KLiZn3O4 (Cm) / LDA / electron effective mass m*: 0.29 m_e
orthorhombic Ba$_2$InScTe$_5$ (Cmc2$_1$, no. 36) / r²SCAN+rVV10 / electron effective mass m*: 0.39 m_e
CaY2Se4 (Imma) / r²SCAN+rVV10 / electron effective mass m*: 0.43 m_e
rhombohedral CsO$_2$Sc (R$\bar{3}$m, no. 166) / LDA (VWN) / electron effective mass m*: 0.44 m_e